Task: estimate the r2SCAN+rVV10 result for a self-trapped hole polaron in tetragonal BaPdTe [I4_1md] (remark: no self-trapped carrier was found).
Answer: trapping energy 0.00 eV

Task: estimate the r2SCAN result for a self-trapped hole polaron in trigonal Cs2ZrF6 [P-3m1].
Answer: trapping energy 1.92 eV, level above valence band 4.76 eV and distortion energy 2.84 eV

Task: estimate the r2SCAN result for a small electron polaron in orthorhombic Ag2GeS3 [Cmc2_1] (remark: no self-trapped carrier was found).
Answer: trapping energy 0.00 eV

Q: What does r2SCAN+rVV10 give for a self-trapped hole polaron in trigonal CaMg2Bi2 [P-3m1] (remark: no self-trapped carrier was found)?
A: The trapping energy is 0.00 eV.

Q: What does r2SCAN give for a small electron polaron in cubic TiFeIrAl [F-43m] (remark: no self-trapped carrier was found)?
A: The trapping energy is 0.00 eV.